DFT results

With HSE, we obtain for Ag2SiS3 (Cc, monoclinic) a computed band gap of 2.5 eV.
With HSE, we obtain for Y2Cu2GeSi (P-6m2, hexagonal) a computed band gap of 0.0 eV.
Calculations on Zn4S2SeTe (P3m1, trigonal) (uniaxial [0001] strain of +1%) with HSE06@PBE yield a computed band gap of 1.0 eV.
Calculations on AgCuMgSiTe4 (I-4, tetragonal) (lattice parameters set to AgCuCdSiTe4 values) with HSEsol yield a computed band gap of 1.5 eV.
With RPBE, we obtain for ZnS2 (Pa-3, cubic) a computed band gap of 1.4 eV. When ZnS2 (Pa-3) is measured, the band gap is 2.7 eV.
With HSE, we obtain for PbSnWO6 (P-31c, trigonal) a computed band gap of 2.5 eV.
Calculations on BaAg3Te3 (P63/m, hexagonal) with HSE yield a computed band gap of 0.0 eV.
With HSE, we obtain for Tl2ScNpSe4 (P2/m) a computed band gap of 1.2 eV.
With HSE, we obtain for C18H24N4O8S2 (P-1, triclinic) a computed band gap of 4.1 eV.
With GW (G0W0 from HSE06), we obtain for CsRbAgSb (Ama2, orthorhombic) ((001)-plane biaxial strain: -1.5%) a computed band gap of 2.2 eV.
With r²SCAN, we obtain for LaTaO4 (Cmc21) (-1.5% uniaxial strain along [100]) a computed band gap of 4.1 eV.
With PBE0, we obtain for SrMn2As2 (P-3m1, trigonal) a computed band gap of 1.8 eV.
With r²SCAN, we obtain for LiIrB (Fddd) a computed band gap of 0.0 eV.
Calculations on K4H3F (I4/mmm, tetragonal) with GGA-PBEsol yield a computed band gap of 3.5 eV.
Calculations on Cu2CoF6 (C2/m, monoclinic) with HSE yield a computed band gap of 4.2 eV.
With HSE, we obtain for C22H16Cl2CuN8O8 (P-1, triclinic) a computed band gap of 3.2 eV.
With an optimally tuned hybrid with spin-orbit coupling, we obtain for Zn5SeS4 (I-4m2, tetragonal) a computed band gap of 3.6 eV.
Calculations on HfS3 (P21/m, monoclinic) (uniaxial [010] strain of +0.5%) with LDA yield a computed band gap of 1.0 eV. In the lab, unstrained HfS3 (ZrSe3 type, P21/m) shows an optical gap of 2.8 eV (optical absorption).
Calculations on NaSbTe3O12·H2O (P1, triclinic) with HSE yield a computed band gap of 2.1 eV.
With HSE, we obtain for NiAs-type MgTe (P63/mmc) a computed band gap of 1.5 eV. Experiment gives MgTe (phase not stated) a band gap of 3.5 eV (approximate value).
With HSE, we obtain for Na2YOsO6 (P21/c, monoclinic) a computed band gap of 0.6 eV.
With r2SCANh, we obtain for ThWO5 (P-1, triclinic) a computed band gap of 4.3 eV.
With r2SCAN+rVV10, we obtain for K3CdCl5 (I4/mcm, tetragonal) a computed band gap of 3.9 eV.
With GGA-PBEsol, we obtain for Cu3Si (P63/mmc, hexagonal) a computed band gap of 0.0 eV.